DFT results

With r2SCAN, we obtain for Pt₅Co₃ (Cmmm) a mean onsite force constant of the cobalt atoms of 113 N/m and a mean onsite force constant of the platinum atoms of 202 N/m.

Calculations on tritin octafluoride (P2₁/c) with r²SCAN+rVV10 yield a mean onsite force constant of the tin atoms of 276 N/m and a mean onsite force constant of the fluorine atoms of 110 N/m.